First-principles data

When the complex formed by Zr incorporated on the Hf sublattice and La incorporated on the Hf sublattice in HfO₂ (space group Pca2₁, orthorhombic) is calculated with PBE0 (remark: the host may rearrange around La_Hf–Zr_Hf(+2); the host may rearrange around La_Hf(+2)), the binding energy (positive if they attract) (La_Hf(+2) + Zr_Hf(0) → La_Hf–Zr_Hf(+2)) is 0.01 eV.
We ran DFT (r2SCAN) on the complex formed by In incorporated on the Ga sublattice and Cl incorporated on the O sublattice in β-Ga₂O₃ and found that its binding energy (positive if they attract) (Cl_O(+1) + In_Ga(0) → Cl_O–In_Ga(+1)) is -0.14 eV.
When the complex formed by a Ga vacancy and Cd incorporated on the Ga sublattice in GaN is calculated with hybrid DFT (HSE06) (remark: Cd_Ga–v_Ga(+1) can rearrange into a lower defect; the host may rearrange around Cd_Ga–v_Ga(+1); Cd_Ga–v_Ga can rearrange into a lower defect), the binding energy (positive if they attract) (Cd_Ga(0) + v_Ga(+1) → Cd_Ga–v_Ga(+1)) is 1.65 eV.
When the complex formed by an O vacancy and Mg incorporated on the Si sublattice in alpha-quartz SiO₂ is calculated with PBE0 (remark: the host may rearrange around Mg_Si(0)), the binding energy (positive if they attract) (Mg_Si(0) + v_O(0) → Mg_Si–v_O(0)) is 5.63 eV.
When the complex formed by Mg incorporated on the Hf sublattice and La incorporated on the Zr sublattice in HfZrO₄ (space group Pc, monoclinic) (chemically ordered alloy) is calculated with DFT (r2SCAN), the binding energy (positive if they attract) (La_Zr(-1) + Mg_Hf(-2) → La_Zr–Mg_Hf(-3)) is -0.18 eV.